Simulation summary

r²SCAN+U run on Sr2CoO2Cl2 [I4/mmm] finished: isochoric specific heat capacity (298 K) = 0.465 J/(g K)
r²SCAN+U run on Mg2MnAsO6 [P1] finished: isochoric specific heat capacity (298 K) = 0.654 J/(g K)
r²SCAN+U run on K3Co2F7 [No. 5] finished: isochoric specific heat capacity (298 K) = 0.731 J/(g K)
r²SCAN+rVV10 run on spinel Lu2MnSe4 finished: isochoric specific heat capacity (298 K) = 0.233 J/(g K)
r²SCAN+rVV10 run on C8H10Mn3N8O10 [No. 14] finished: isochoric specific heat capacity (298 K) = 0.892 J/(g K)
r²SCAN+U run on C8H8N2Na2O14U [No. 2] finished: isochoric specific heat capacity (298 K) = 0.749 J/(g K)
r²SCAN+U run on Ni3CoF8 [C222] finished: isochoric specific heat capacity (298 K) = 0.651 J/(g K)
r2SCAN run on Mg(HSeO3)2 [P21/c] finished: isochoric specific heat capacity (298 K) = 0.627 J/(g K)
r²SCAN+rVV10 run on AgInSeS [No. 24] finished: isochoric specific heat capacity (298 K) = 0.282 J/(g K)
r2SCAN run on CuZn2(AsO4)2 [No. 2] finished: isochoric specific heat capacity (298 K) = 0.506 J/(g K)
r²SCAN+U run on VB4O7 [Cmcm] finished: isochoric specific heat capacity (298 K) = 0.724 J/(g K)
r²SCAN+U run on CsTiF4 [No. 129] finished: isochoric specific heat capacity (298 K) = 0.506 J/(g K)